Calculated properties

| formula | symmetry | theory | result |
|---|---|---|---|
| monoclinic Ce₄H(NH₂)₃N₄ | Cm, #8 | hybrid DFT (HSE06) | calculated band gap 2.6 eV |
| ZnNi4O5 | I4/m | PBEsol, quasi-harmonic to first order | mean linear thermal expansion at 300 K by PBEsol 11.0 10⁻⁶/K; mean linear thermal expansion from 300 to 1000 K by PBEsol 12.5 10⁻⁶/K; mean Grüneisen parameter at 300 K by PBEsol 1.74; thermal pressure coefficient at 300 K by PBEsol 6.86 MPa/K |